First-principles data

CaLaAg2 [Fm-3m]; r2SCAN; interband contribution to ε2 at 0.5 eV 58; interband contribution to ε2 at 0.75 eV 44; interband contribution to ε2 at 1 eV 19; interband contribution to ε2 at 1.25 eV 11; interband contribution to ε2 at 1.5 eV 8.1; interband contribution to ε2 at 2 eV 7.7
monoclinic Mg₃Ga₇ [#12]; r2SCAN; (ρλ)_max (worst transport axis) 10.3 ×10⁻¹⁶ Ω m²
orthorhombic La₄SnGeN [#63]; r2SCAN; nitrogen 2p density of states at the Fermi energy per eV per nitrogen atom 0.050
hexagonal LaF₃ [#176]; r2SCAN; crystallographic density Dx 4.93 g/cc; energy relative to competing phases 46 meV per atom; E_coh 6.10 eV atom⁻¹ [lab value: LaF3 (P-3c1): cohesive energy = 6.13 eV per atom (heats of formation); LaF3 (hexagonal, P-3c1): density = 5.94 g/cm³]
rhombohedral ScInS₂ [#166]; HSE03; V/N 23 A^3/atom
perovskite SrHfS₃; r2SCAN; calculated Eg (direct) 1.82 eV; bandgap calculated with spin–orbit coupling (SOC) 1.71 eV
monoclinic Bi₂CoO₅ [#15]; r²SCAN+U; size of the spin moment per cobalt atom with spin-orbit interaction included 2.75 μB
Sr3In2O6 [I4/mmm], electrons; HSE06 with spin–orbit coupling; S at carrier concentration 1e+18 cm⁻³ and T = 300 K -366 uV/K; S at carrier concentration 1e+19 cm⁻³ and T = 300 K -180 uV/K; S at carrier concentration 1e+20 cm⁻³ and T = 300 K -57 uV/K